First-principles data

Q: What does r2SCAN give for NiCo2AsTe2 (Cmcm)?
A: The maximum atomic magnetic moment μ_max is 1.32 Bohr magnetons, the μ_0M is 0.00 T, the abs(P(E_F)) is 0.00 % and the energy of the lowest non-ferromagnetic order relative to the ferromagnetic state is -64 meV per magnetic atom.